Computed values

## copper indium sulfide (101) (I4̄2d) covered by copper aluminum diselenide (101) (I4̄2d), coincidence cell 3
r²SCAN+rVV10 results
work of separation (WoS): 0.68 J/m2
closest atomic contact across the interface: 2.21 Å
interfacial dipole shift: -0.45 eV

## Cd₂Ge₂PAs₃ (C2, monoclinic)
DFT-r2SCAN results
avg. distance from Ge to its 4 NNs: 2.419 Å

## Cmc21 Ge2ON2(010) on Fm-3m PbSe(100)
r²SCAN+rVV10 results
work of interfacial separation: 0.888 J/m2
minimum distance across the interface d_min: 2.28 Å
interface dipole potential step ΔV: 1.39 eV

## Sc3Zr (P-6m2)
DFT-r2SCAN results
Sc 3d PDOS at EF (states/eV/Sc atom): 0.68
Zr 4d PDOS at EF (states/eV/Zr atom): 1.07

## Hf₂MoAu (P4/mmm, tetragonal)
PBEsol+DMFT results
calculated electronic band gap: 0.00 eV

## ZnTa₂O₆ (P3̄1m, trigonal)
DFT-r2SCAN results
net magnetic moment μ: 0.00 μB/atom

## NbRu(101) (P4/mmm)/zirconia(111) (Fm3̄m) contact
r²SCAN+rVV10 with HSE06 band edges results
remark: this method failed a lab check: a barrier's change between two metals on one substrate
barrier height ΦBn: 0.763 eV
barrier height ΦBp: 4.23 eV

## Ca2Au3P (Pmm2)
DFT-r2SCAN results
density of electronic states at εF: 0.36 per eV per atom

## AmOBr (P4/nmm, tetragonal), neutral Am vacancy (V_Am), 24-atom cell
DFT-PBEsol results
total magnetization of the cell: 39 μB
max. atomic spin moment ms: 5.127 μB

## CsRb2PO4 (I-42m)
DFT-HSE06 results
formation energy from the elements: -2.21 eV per atom

## NaI·2H₂O (P1̄, triclinic)
r²SCAN+rVV10 and r²SCAN results
Frohlich constant for electrons: 2.41
electron-polaron binding energy Eb: 83 meV
polaronic electron mass: 0.63 m_0
hole Fröhlich coupling constant: 10.1
average LO phonon energy: 33 meV

## K₂SnTe₃ (Cmce, orthorhombic)
DFT-HSE06 results
calculated electronic band gap: 1.64 eV

## Y₂CrVO₈ (F222, orthorhombic)
r²SCAN+U results
C11: 321 GPa
C12: 86.0 GPa
C13: 91.9 GPa
C22: 161 GPa
C23: 130 GPa
C33: 168 GPa

## tin(110) (I4₁/amd) covered by Ta₄AlC₃(0001) (P6₃/mmc)
r²SCAN+rVV10 results
work of interfacial separation: 3.03 J/m2
minimum distance across the interface d_min: 2.87 Å
ΔΦ (Ta₄AlC₃ relative to Sn): 0.39 eV

## Sr₂MgPd₂Zn (Ibam, orthorhombic)
DFT-r2SCAN results
perceptual lightness L*: 83
color coordinate a*: -1
b*: 12
chroma (C*ab): 12

## RbAg3S2 (C2/m), Dy on Ag's site, site 4i at 0.4 0 0.35
DD-RSH-CAM results
remark: further charges may be stable; 4f levels left out
(2+/+) charge transition level above the VBM: 1.47 eV
(2+/+) charge transition level below the CBM: 0.08 eV
(+/0) charge transition level above the VBM: 1.53 eV
donor ionization energy (+/0): 0.02 eV

## TiTaW2C4 (R-3m)
DFT-PBEsol results
shear modulus: 238 GPa
Young's modulus (Y): 582 GPa

## Ba₅Sb₄(100) (Cmce) covered by holmium arsenide (100) (Fm3̄m)
r²SCAN+rVV10 results
remark: this method failed a lab check: work of separation
work of interfacial separation: 0.817 J/m2

## Ni₂Ir₂S₅ (Pbcn, orthorhombic)
r²SCAN+rVV10 results
net magnetic moment μ: 0.00 μB/atom

## C₁₈H₂₂Cl₄N₁₀O₃Re₂ (C2/m, monoclinic)
r²SCAN+rVV10 results
average partial charge on rhenium by Bader partitioning: 2.32 e
average partial charge on carbon by Bader partitioning: 0.40 e
average partial charge on oxygen by Bader partitioning: -0.93 e
average partial charge on nitrogen by Bader partitioning: -0.93 e
average partial charge on hydrogen by Bader partitioning: 0.13 e
average partial charge on chlorine by Bader partitioning: -0.63 e

## BaCoIrAs₂ (I4̄m2, tetragonal)
DFT-r2SCAN results
size of the spin moment per cobalt atom with spin-orbit interaction included: 1.35 μB

## interface of β-Ga₀.₅Al₁.₅O₃ with β-AlGaO₃ (substrate: β-Al₀.₇₅Ga₁.₂₅O₃(001))
a dielectric-dependent hybrid+SOC results
remark: this method failed a lab check: barrier for holes
valence band step from β-AlGaO3 to β-Ga0.5Al1.5O3: -0.189 eV

## SrPtO₃ (P6₃22, hexagonal)
r²SCAN+D3(BJ) results
remark: doubtful
electron band mass: 1.59 m_0

## wurtzite-stannite Cu₂CdSiS₄
r²SCAN+SOC results
Seebeck coefficient at zero doping and T = 900 K: -611 μV K⁻¹